DFT results

r2SCAN meta-GGA predicts that Ti5Cu (Cmmm) has a cell volume V of 194.1 Å³ and a number of atoms in the cell of 12.
PET-OMat-S+D3(BJ) (machine-learned potential) predicts that Sc4InN5 (C2/m) has a volume of the unit cell of 230.3 Å³, a number of formula units Z of 2 and a volume per atom of 11.51 Å³.
HSE06 hybrid DFT predicts that Ti3GeO (Pm-3m) (remark: doubtful) has a volume of the conventional unit cell of 68.75 Å³ and a number of atoms in the cell of 5.
r2SCAN meta-GGA gives Mo2Co3Si4 (Imm2) a conventional cell volume of 243.7 Å³ and a number of atoms in the cell of 18.
DFT (PBEsol) predicts that In2PSb (I-42d) has a volume of the unit cell of 473.7 Å³, a number of formula units Z of 4 and a volume per atom of 29.60 Å³.
r2SCAN meta-GGA gives NaMgF3 (P4/mbm) a unit-cell volume of 113.4 Å³, a number of formula units Z of 2 and a volume per atom of 11.34 Å³.
DFT (PBEsol) predicts that Hg3Mg3S5Te (P3m1) has a volume of the unit cell of 303.6 Å³ and a number of formula units Z of 1.
DFT-LDA gives CdMg5O6 (Cm) a conventional cell volume (Z = 2) of 292.8 Å³ and a volume per atom of 12.20 Å³.
r2SCAN meta-GGA predicts that Yb2MoN4 (P2_1/c) has a volume of the conventional unit cell of 378.3 Å³ and a number of formula units Z of 4.
TM predicts that β-tin has a unit cell volume of 104.5 Å³ and a number of atoms in the cell of 4.
DFT (PBEsol) gives Zn2Pb3S3Se2 (R-3m) a conventional cell volume (hexagonal axes, Z = 3) of 673.0 Å³.
MACE-MPA-0 (machine-learned potential) gives RhCo (R-3m) a volume of the conventional unit cell (hexagonal axes, Z = 3) of 77.76 Å³ and a volume per atom of 12.96 Å³.
r2SCAN+rVV10 gives rhombohedral bismuth (R-3m) a unit cell volume (hexagonal axes, 6 atoms) of 213.0 Å³ and a volume per atom of 35.50 Å³.
rVV10 predicts that BaCrO4 (barium chromate) (Pnma) has a volume of the conventional unit cell of 373.0 Å³ and a number of atoms in the cell of 24.
r2SCAN meta-GGA gives RbK2Cu3P2 (R-3m) a cell volume (hexagonal axes, Z = 3) of 568.6 Å³ and a volume per atom of 23.69 Å³.
r2SCAN+rVV10 gives Sc4FeSeS2 (P2/m) a conventional cell volume (8 atoms) of 148.6 Å³ and a volume per atom of 18.57 Å³.
SevenNet-0 (machine-learned potential) gives frohbergite (iron ditelluride) a volume of the unit cell (Z = 2) of 127.7 Å³.
r2SCAN+SOC predicts that Ga4PN2Sb (Pm) has a volume of the conventional unit cell of 133.7 Å³, a number of formula units Z of 1 and a volume per atom of 16.71 Å³.
PBE+U gives RbFeMo2O8 (rubidium iron molybdate) (P-3m1) a unit cell volume of 223.2 Å³ and a number of atoms in the cell of 12.
vdW-DF-cx+U predicts that calcite calcium carbonate has a volume of the conventional unit cell (hexagonal axes, Z = 6) of 368.3 Å³.
MACE-MPA-0 (machine-learned potential) predicts that W2MoO9 (Cmmm) has a unit-cell volume (Z = 2) of 344.5 Å³ and a volume per atom of 14.35 Å³.
LAK gives inverse perovskite Ba3PbO (Pm-3m) a cell volume of 173.6 Å³ and a number of atoms in the cell of 5.
r2SCANh predicts that CdRe2O8 (P-3m1) has a conventional cell volume (Z = 1) of 200.2 Å³.
HSE06 hybrid DFT gives GaGeNbO6 (P4_2nm) a unit cell volume (18 atoms) of 185.0 Å³.
DFT (PBEsol) gives CuWS4 (P2/c) a cell volume of 202.2 Å³ and a number of atoms in the cell of 12.
RPBE+D3 gives MgCu4Sn (F-43m) a cell volume (Z = 4) of 347.3 Å³.
r2SCAN meta-GGA gives MgScS2 (R-3m) a unit cell volume (hexagonal axes) of 212.6 Å³ and a number of atoms in the cell of 12.
PET-OMat-S (machine-learned potential) gives RuNiSi2 (P4/mmm) a cell volume V (Z = 1) of 48.05 Å³ and a volume per atom of 12.01 Å³.
DFT (PBEsol) predicts that BaCuSnSb (Cmcm) has a unit cell volume of 423.2 Å³ and a number of atoms in the cell of 16.
DFT (PBEsol) predicts that TaVCN (P-6) has a cell volume V (Z = 3) of 125.8 Å³.
r2SCAN meta-GGA gives Pd5SnSi (P4/mmm) a volume of the conventional unit cell of 109.5 Å³ and a number of atoms in the cell of 7.
r2SCAN meta-GGA predicts that HfTa2Ru3 (Cmmm) has a unit cell volume (12 atoms) of 193.1 Å³.